DFT-r2SCAN gives the iron vanadium selenide Fe3VSe4 (P-4) an elastic tensor component C16 of -1.2 GPa.

r2SCAN + SOC gives the manganese tungsten oxide Mn2WO5 (C2/c) a W orbital moment for magnetization along the b axis of -0.001 μ_B.